DFT results

r2SCAN gives rhombohedral Ba₄N₂ClI in R3̄m, No. 166 a cell volume V (hexagonal axes) of 715.0 Å³ and a number of formula units Z of 3.